Computed values

When trigonal Hf2CN4 (P-3m1) is calculated with DFT-HSE06, the conventional cell volume is 86.17 Å³ and the number of formula units Z is 1.
We ran r²SCAN+SOC on monoclinic Y3LaSb2Se2 (Pm) and found that its unit cell volume (Z = 1) is 224.9 Å³.